DFT results

* monoclinic FeCoPtNi [P2/m, #10]: GGA-PBEsol unit cell volume (Z = 1) 47.96 Å³
* hexagonal NaBeSb [P-6m2, #187]: PET-OMAD-S (machine-learned potential) volume of the unit cell (3 atoms) 69.07 Å³, volume per atom 23.02 Å³